Computed values

Within HSEsol, RbAlS2 (space group C2/c) is found to have a cell volume (16 atoms) of 444.2 Å³ and a volume per atom of 27.76 Å³.
cubic perovskite BaTiO3 was studied in PBE, where its cell volume equals 65.47 Å³, its number of atoms in the cell equals 5 and its volume per atom equals 13.09 Å³.
Sb2S3 (space group P21/m) was studied in r2SCAN, where its cell volume (10 atoms) equals 263.1 Å³.
BaGa2GeTe5 (space group Ima2) was studied in r2SCAN, where its cell volume (Z = 4) equals 1238 Å³.